Simulation summary

Within r²SCAN, orthorhombic Hf3NbO8 in Cmmm (uniaxially strained by +4.5% along [010]) is found to have a density of states within about 0.4 eV of the Fermi level of 0.397 states/eV per atom and a uniaxial stress, positive in tension of 21.27 GPa.
Within vdW-DF-C09, Ti2TaMoGe2 in Pmc21 (on the lattice of Hf2TaMoGe2) is found to have a density of states within about 0.4 eV of the Fermi level of 0.454 states/eV per atom.